Q: What does r2SCAN give for monoclinic Mg2Rh2Ga3 (space group C2/m)?
A: The ΔE_f is -0.56 eV/atom.

Task: estimate the r2SCAN result for CaNi2P2 (space group I4/mmm).
Answer: Drude plasma energy 4.7 eV, root-mean-square Fermi velocity 0.54 ×10⁶ m/s, logarithmic average phonon frequency ω_log 22 meV, coupling-weighted RMS phonon energy 27 meV, product λ⟨ω²⟩ of electron-phonon coupling strength and mean-square phonon energy 200 meV² and phonon energy at 50% of the integrated e-ph coupling strength λ 19 meV

Q: What does r2SCAN give for orthorhombic GdYS3 (space group Pnma)?
A: The convex hull distance ΔE_hull is 5 meV/atom, the energy of cohesion is 5.78 eV/atom and the ρ_calc is 5.18 g/cm³.

Task: estimate the r2SCAN result for monoclinic TbCuS2 (space group P21/c).
Answer: elastic constant C46 -4.5 GPa

Task: estimate the r²SCAN+rVV10 result for the cubic Ca3BiN (110)/cubic SrTiO3 (110) interface.
Answer: W_sep 0.868 J m⁻² and minimum interfacial distance 2.28 Å

Task: estimate the r²SCAN+U+rVV10 result for Mn3Sb5O9I3 (space group P-1).
Answer: convex hull distance ΔE_hull 0.0 meV/atom, ρ_calc 5.34 g/cm³ and DFT+SOC formation energy -1.460 eV/atom

Q: What does r2SCAN give for tetragonal Sc5Zn4In (space group P4/mmm)?
A: The average Bader volume of Sc is 12.6 Å3, the average Bader volume of Zn is 24.6 Å3 and the average Bader volume of In is 31.0 Å3.

Task: estimate the r2SCAN result for Ni2ZnGe2 (space group P-3m1).
Answer: number of electrons in occupied 4p states per Ge atom 3.1 and centre of gravity of the occupied Ge 4p states with respect to the Fermi energy -4.67 eV

Task: estimate the r²SCAN+rVV10 result for cubic ordered InAs0.75P0.25 (space group P-43m).
Answer: average volume per atom 27.4 A^3/atom

Q: What does Boltzmann equation in r²SCAN+rVV10 give for monoclinic Cu2CdSnTe2S2 (space group C2) (temperature: 300)?
A: The average κ_L at 300 K (BTE, r2SCAN) is 3.93 W/(m·K), the 300 K lattice thermal conductivity (LTC) in the lowest-κ direction from r2SCAN Boltzmann transport calculations is 3.52 W/(m·K), the κ_L anisotropy (max/min) at 300 K from the r²SCAN phonon BTE is 1.18, the average relative linewidth ⟨Γ/ω⟩ at 300 K from the r2SCAN phonon Boltzmann equation is 2.01 % and the r2SCAN BTE coherent share of κ_lat at 300 K is 1.68 %.

Q: What does AM05 give for hexagonal ScAuAl (space group P-62c) ((10-10)-plane biaxial strain: +1.6%, cell clamped out of plane)?
A: The DOS within ~0.4 eV of E_F is 0.487 states/eV per atom.

Q: What does r2SCAN give for amorphous Mo52Ta26Ti22 (remark: a learned potential made the glass; some cells are partly ordered; this method failed its lab check)?
A: The total thermal conductivity at 600 K is 12.6 W/(m·K).